Calculated properties

Y4Ni4Ga (C2/m) by DFT-r2SCAN -> states at the Fermi level per eV per atom of its element (Y 4d) 0.75, states at the Fermi level per eV per atom of its element (Ni 3d) 0.46, states at the Fermi level per eV per atom of its element (Ga 4s) 0.020, states at the Fermi level per eV per atom of its element (Ga 4p) 0.72